DFT results

At the PBEsol+DMFT level, TiV2CrC4 in R3m, no. 160 (at the lattice parameters of ZrV2CrC4) shows a largest persistent d-electron local moment in the paramagnet of 0.835 Bohr magnetons, a largest instantaneous d-shell magnetic moment of 2.068 Bohr magnetons and a m*/m_band of 1.551.